Simulation summary

When Al<sub>5</sub>C<sub>3</sub>N [P6<sub>3</sub>mc] (-1% uniaxial strain parallel to [11-20]) is calculated with DFT (r2SCAN), the static permittivity is 13.8.